First-principles data

HfSSe in P-3m1, no. 164 by LDA → unit cell volume 132.0 Å³, number of formula units Z 2, volume per atom 21.99 Å³
Mo₂RhPt₆ in C2/m, no. 12 by r²SCAN → conventional cell volume 270.4 Å³, number of formula units Z 2, volume per atom 15.02 Å³
Mn5Si3-type Y₅Si₃ by r²SCAN → conventional cell volume 396.2 Å³, number of atoms in the cell 16, volume per atom 24.76 Å³
NaLiTaNbO₆ in C2, no. 5 by MACE-MPA-0 (machine-learned potential) → unit-cell volume 270.9 Å³, number of formula units Z 2
Pt₇Ga₂Sn in I4/mmm, no. 139 by r²SCAN → volume of the conventional unit cell (Z = 2) 327.3 Å³, volume per atom 16.37 Å³
TaW₂Mo in Pm, no. 6 by HSE06 → unit cell volume 64.60 Å³, number of formula units Z 1, volume per atom 16.15 Å³
NaNi2H3S2O10 in C2/m by r2SCAN+U → unit cell volume 352.4 Å³, number of atoms in the cell 36
Na2DyWO4(PO4) in Ibca by r²SCAN → unit cell volume (Z = 8) 1496 Å³, volume per atom 14.38 Å³